HSE06 predicts that C on As's site next to S on As's site in zinc-blende GaAs [F-43m] has a μ_spin(q = 0) of 0 μB.